monoclinic Ba2SrCaC4O12 (space group Pm, #6)
functional: HSE
volume of the conventional unit cell: 283.2 Å³
number of formula units Z: 1
volume per atom: 14.16 Å³

orthorhombic CaPtGe2 (space group Cmcm, #63)
functional: r²SCAN
volume of the conventional unit cell (Z = 4): 325.9 Å³
volume per atom: 20.37 Å³

RuSi (space group F-43m)
functional: AM05
volume of the conventional unit cell: 145.3 Å³
number of formula units Z: 4

BaPO3 (space group R3m)
functional: r²SCAN
volume of the conventional unit cell (hexagonal axes, Z = 6): 757.2 Å³
volume per atom: 25.24 Å³

rhombohedral In5N2PAs2 (space group R3m, #160)
functional: PET-OMat-S (machine-learned potential)
volume of the conventional unit cell (hexagonal axes, 30 atoms): 694.2 Å³

Ba6PbSnO2 (space group P4/mmm)
functional: PBE+D3
volume of the conventional unit cell: 331.7 Å³
number of atoms in the cell: 10

orthorhombic Rb2Li2HfTe4 (space group C222, #21)
functional: r2SCAN+rVV10
volume of the conventional unit cell: 629.1 Å³
number of atoms in the cell: 18
volume per atom: 34.95 Å³

A15 Nb3Ir
functional: GGA-PBE
volume of the conventional unit cell: 137.7 Å³
number of atoms in the cell: 8

orthorhombic CoPtRhCuAl8 (space group Cmmm, #65)
functional: GGA-PBE
volume of the conventional unit cell (24 atoms): 398.2 Å³

HfZrN2 (space group P4/mmm)
functional: r²SCAN
volume of the conventional unit cell: 47.11 Å³
number of formula units Z: 1
volume per atom: 11.78 Å³

monoclinic ZrTiTa4Mo6 (space group C2/m, #12)
functional: GGA-PBEsol
volume of the conventional unit cell: 393.3 Å³
number of formula units Z: 2
volume per atom: 16.39 Å³

cubic MgCd (space group Pm-3m, #221)
functional: r²SCAN
volume of the conventional unit cell: 41.90 Å³
number of formula units Z: 1
volume per atom: 20.95 Å³

Dy3WO6(BO3) (space group P63)
functional: r²SCAN
volume of the conventional unit cell (Z = 2): 329.3 Å³

normal spinel MgAl2O4
functional: SevenNet-0 (machine-learned potential)
volume of the conventional unit cell: 545.5 Å³
number of atoms in the cell: 56
volume per atom: 9.742 Å³

cubic CsBaMoF6 (space group F-43m, #216)
functional: r2SCAN+U
volume of the conventional unit cell: 793.8 Å³
number of formula units Z: 4
volume per atom: 22.05 Å³

Hf5VAg4 (space group Cmmm)
functional: r²SCAN
volume of the conventional unit cell (Z = 2): 385.9 Å³